Simulation summary

With r2SCAN+U+rVV10, we obtain for K₂MnCl₄ (potassium tetrachloromanganate(II)) (space group P2₁/c) a nearest neighbours (Mn–Cl) of 2.35 Å and a nearest neighbours (K–Cl) of 3.07 Å. Calculations on RbBO₂ (rubidium metaborate) (space group R3̄c) with DFT (r2SCAN) yield a nearest neighbours (B–O) of 1.32 Å and a nearest neighbours (Rb–O) of 2.90 Å. Calculations on Rb₂Ca₂NpO₆ (space group C2/m) with r2SCAN+U yield a nearest neighbours (Np–O) of 2.07 Å, a nearest neighbours (Ca–O) of 2.35 Å and a nearest neighbours (Rb–O) of 2.89 Å. With DFT (r2SCAN), we obtain for BaNiAuP (space group P4/nmm) a nearest neighbours (Ni–P) of 2.25 Å, a nearest neighbours (Au–Au) of 2.77 Å and a nearest neighbours (Ba–P) of 3.27 Å. With r2SCAN+rVV10, we obtain for C₃₄H₃₂N₄O₈Zn₂ (space group P1̄) a nearest neighbours (H–C) of 1.08 Å, a nearest neighbours (C–O) of 1.26 Å, a nearest neighbours (N–C) of 1.34 Å, a nearest neighbours (C–C) of 1.38 Å and a nearest neighbours (N–Zn) of 2.02 Å. With DFT (r2SCAN), we obtain for ordered Zr₂.₅Ti₀.₅Ru₂ (space group P4/mmm) a nearest neighbours (Zr–Ru) of 2.82 Å and a nearest neighbours (Zr–Ti) of 2.96 Å. With DFT (r2SCAN), we obtain for CuZn (space group C2/m) a nearest neighbours (Cu–Zn) of 2.54 Å. Calculations on Na₂NiCoF₈ (space group Cmmm) with r2SCAN+U yield a nearest neighbours (Ni–F) of 1.77 Å, a nearest neighbours (Co–F) of 1.81 Å and a nearest neighbours (Na–F) of 2.22 Å. With r2SCAN+rVV10, we obtain for C₂₉H₃₂N₄O₄ (space group I4̄) a nearest neighbours (H–N) of 1.01 Å, a nearest neighbours (C–H) of 1.08 Å, a nearest neighbours (C–O) of 1.37 Å, a nearest neighbours (C–C) of 1.38 Å and a nearest neighbours (C–N) of 1.39 Å. Calculations on infinite-layer NdNiO₂ with r2SCAN+U yield a nearest neighbours (Ni–O) of 1.97 Å and a nearest neighbours (Nd–O) of 2.56 Å. Calculations on Nb3Mo (space group Fm-3m) with DFT (r2SCAN) yield a nearest neighbours (Nb–Mo) of 2.82 Å and a nearest neighbours (Nb–Nb) of 2.82 Å. Calculations on Rb₃U₃Ge₂O₁₃ (space group P6̄2c) with r2SCAN+U yield a nearest neighbours (Ge–O) of 1.74 Å, a nearest neighbours (U–O) of 2.12 Å and a nearest neighbours (Rb–O) of 3.01 Å. With DFT (r2SCAN), we obtain for V2Ni9Sb (space group P4/mmm) a nearest neighbours (V–Ni) of 2.44 Å, a nearest neighbours (Ni–Ni) of 2.47 Å and a nearest neighbours (Ni–Sb) of 2.53 Å. Calculations on YScNiCu (space group F4̄3m) with DFT (r2SCAN) yield a nearest neighbours (Sc–Cu) of 2.87 Å, a nearest neighbours (Sc–Ni) of 2.87 Å and a nearest neighbours (Y–Ni) of 2.87 Å. Calculations on K₄UTa₃O₁₂ (space group Im3̄m) with r2SCAN+U yield a nearest neighbours (Ta–O) of 1.95 Å, a nearest neighbours (U–O) of 2.12 Å and a nearest neighbours (K–O) of 2.88 Å. Calculations on Sr₃SnTe₄ (space group P4/mmm) with r2SCAN+rVV10 yield a nearest neighbours (Sn–Te) of 3.24 Å and a nearest neighbours (Sr–Te) of 3.28 Å. With DFT (r2SCAN), we obtain for Mg₅Al₂ (space group Ibam) a nearest neighbours (Mg–Al) of 2.85 Å. Calculations on LiTlO (space group Pmmn) with r2SCAN+rVV10 yield a nearest neighbours (Li–O) of 1.91 Å and a nearest neighbours (Tl–O) of 2.37 Å. With r2SCAN+rVV10, we obtain for Sn₄Bi₂P (space group R3̄m) a nearest neighbours (Sn–P) of 2.84 Å and a nearest neighbours (Sn–Bi) of 3.00 Å. With r2SCAN+U, we obtain for VOF₂ (vanadium oxydifluoride) (space group P1) a nearest neighbours (V–O) of 1.61 Å and a nearest neighbours (V–F) of 1.90 Å. Calculations on Cs₄Ge₃Br₁₀ (space group I4/mmm) with r2SCAN+rVV10 yield a nearest neighbours (Ge–Br) of 2.74 Å and a nearest neighbours (Cs–Br) of 3.58 Å. Calculations on Zn₂MnTeO₆ (space group C2/c) with r2SCAN+U yield a nearest neighbours (Te–O) of 1.91 Å, a nearest neighbours (Zn–O) of 1.93 Å and a nearest neighbours (Mn–O) of 2.13 Å. Calculations on SrAu₆Ga₂ (space group C2/m) with DFT (r2SCAN) yield a nearest neighbours (Au–Ga) of 2.63 Å and a nearest neighbours (Sr–Au) of 3.34 Å. Calculations on Y4BiTe3 (space group I4/mmm) with r2SCAN+rVV10 yield a nearest neighbours (Y–Te) of 3.08 Å and a nearest neighbours (Y–Bi) of 3.09 Å.